DFT results

Task: estimate the r²SCAN+rVV10 result for orthorhombic Ba(OH)2·H2O [Pmc21].
Answer: shear modulus 18.2 GPa, modulus of elasticity 47.9 GPa, Poisson's ratio 0.32, ρ 3.79 g cm⁻³, inverse volume compressibility 39.5 GPa and universal anisotropy 1.1
Experimentally, Ba(OH)2(H2O) (phase not stated) has a density of 3.743 g/cm³ (298 K).

Q: What does r²SCAN give for monoclinic Sr2Ru3O8 [C2/m]?
A: The Ru 4d PDOS per atom integrated over occupied states is 5.9, the Ru 4d-band center vs. VBM (occupied states) is -3.53 eV, the O 2p PDOS per atom integrated over occupied states is 5.0 and the O 2p-band center vs. VBM (occupied states) is -4.32 eV.

Q: What does r²SCAN give for orthorhombic Y7NiSe5 [Cmcm]?
A: The E_form is -1.60 eV per atom.

Q: What does r²SCAN give for Au7Al [Fm-3m]?
A: The shear modulus is 20.3 GPa, the modulus of elasticity is 58.3 GPa, the Poisson's ratio is 0.44, the ρ is 16.9 g cm⁻³, the inverse volume compressibility is 153 GPa and the universal anisotropy is 0.66.

Task: estimate the r²SCAN+rVV10 with HSE06 band edges result for magnesium incorporated on the copper sublattice (Mg_Cu) in monoclinic CuCdAlTe3 [Cm].
Answer: ε(0/+) − E_v 1.49 eV and E_c − ε(0/+) 0.02 eV

Q: What does HSE give for trigonal PbZnS2O8 [P-3]?
A: The theoretical minimum vertical band gap is 6.405 eV and the hole conductivity effective mass (directional harmonic mean) is 2.086 mₑ.

Q: What does r²SCAN give for orthorhombic TlCdAlF6 [Imma]?
A: The electron DOS effective mass is 1.7 mₑ, the 300 K effective density of conduction-band states N_C is 5.5e+19 cm⁻³, the CB1–CB2 separation is 1.28 eV, the hole effective mass is 6.6 mₑ, the valence-band density-of-states effective mass is 12 mₑ and the N_V (300 K) is 1e+21 cm⁻³.

Task: estimate the r²SCAN result for orthorhombic CaRhZn [Pnma].
Answer: Rh 4d PDOS per atom integrated over occupied states 9.0, band center ε_4d − E_F of occupied Rh states -1.72 eV, Zn 3d PDOS per atom integrated over occupied states 10 and band center ε_3d − E_F of occupied Zn states -6.97 eV